Formula  Space group  Theory  Total (electronic + ionic) dielectric constant passed to AMSET  Effective polar phonon energy [meV]
AgScSe2 (silver scandium selenide)  P2_12_12_1, No. 19  phonons at Γ and the response to a field (r²SCAN)  21.6  30
orthorhombic MgSiN2  Pna21  phonons at Γ and the response to a field (r²SCAN+rVV10)  8.3  101
InAlSb2 (indium aluminum antimonide)  P-4m2, No. 115  phonons at Γ and the response to a field (r²SCAN+rVV10)  13.7  25